Computed values

formula  space group  theory  result
rhodium niobium oxide RhNbO₄  I4₁md  DFT (r2SCAN)  high-frequency dielectric constant 8.65
scandium selenide Sc₂Se₃  P-31m  DFT (r2SCAN)  high-frequency dielectric constant 8.93; minimum optical vibrational frequency 85 1/cm; highest Γ-point phonon frequency including LO–TO splitting 347 1/cm; largest principal refractive index 2.99; maximum principal value of the scandium Born effective charge tensor 7.36 e
ThPb₂Si₂O₈  R-3m  DFT (r2SCAN)  high-frequency dielectric constant 4.50
LiOCN  R3m  DFT (r2SCAN)  high-frequency dielectric constant 2.45; wavenumber of the lowest optical phonon at the Γ point 84 1/cm; highest Γ-point phonon frequency including LO–TO splitting 2368 1/cm
LiAsF₆  R-3  DFT (r2SCAN)  high-frequency dielectric constant 1.99; minimum optical vibrational frequency 105 1/cm; highest Γ-point phonon frequency including LO–TO splitting 753 1/cm; in-phase vibration frequency of Li and its periodic replicas 323 1/cm
beryllium hafnium fluoride BeHfF₆  P1  DFT (r2SCAN)  high-frequency dielectric constant 2.34; minimum optical vibrational frequency 121 1/cm; highest Γ-point phonon frequency including LO–TO splitting 1006 1/cm; total bandwidth of hyperbolic dispersion 608 1/cm; frequency of the softest polar mode 121 1/cm
β-PbO  -  DFT-PBEsol  high-frequency dielectric constant 6.95; wavenumber of the lowest optical phonon at the Γ point 55 1/cm; highest Γ-point phonon frequency including LO–TO splitting 507 1/cm
NbS₂Br₂  C2/m  DFT (r2SCAN)  high-frequency dielectric constant 5.46
Be₃P₄O₁₃  P1  DFT (r2SCAN)  high-frequency dielectric constant 2.33; wavenumber of the lowest optical phonon at the Γ point 60 1/cm; highest Γ-point phonon frequency including LO–TO splitting 1355 1/cm
Po₂O₆C  Cmc2₁  DFT (r2SCAN)  high-frequency dielectric constant 4.65
Ba₃AsN  P6₃/mmc  DFT (r2SCAN)  high-frequency dielectric constant 8.97
lead zirconium sulfide Pb₂ZrS₄  I4/mmm  DFT (r2SCAN)  high-frequency dielectric constant 10.67
IrAsTe  P2₁3  DFT (r2SCAN)  high-frequency dielectric constant 17.07; minimum optical vibrational frequency 105 1/cm; highest Γ-point phonon frequency including LO–TO splitting 256 1/cm; largest principal refractive index 4.13; average Born effective charge of Ir -4.49 e
Li2GeO3  Cmc21  DFT (r2SCAN)  high-frequency dielectric constant 2.86; wavenumber of the lowest optical phonon at the Γ point 155 1/cm; highest Γ-point phonon frequency including LO–TO splitting 903 1/cm; mean wavenumber of the polar vibrational modes 416 1/cm
Na2Be3Al2F14  P1  DFT (r2SCAN)  high-frequency dielectric constant 1.73
lutetium indium fluoride LuInF₆  Fm-3m  DFT (r2SCAN)  high-frequency dielectric constant 1.97; wavenumber of the lowest optical phonon at the Γ point -23 1/cm; highest Γ-point phonon frequency including LO–TO splitting 629 1/cm